Computed values

compound  symmetry  system  functional  result
NiMn0.25Rh0.75F6  R-3  random alloy  r2SCAN+U  mean nearest-neighbor Mn–F bond distance 1.82 Å; mean nearest-neighbor Rh–F bond distance 1.92 Å
LaCu₀.₂₅Pt₀.₇₅Ge₂  Cmcm, orthorhombic  random solid solution  r2SCAN  mean nearest-neighbor Cu–Ge bond distance 2.48 Å; mean nearest-neighbor Pt–Ge bond distance 2.52 Å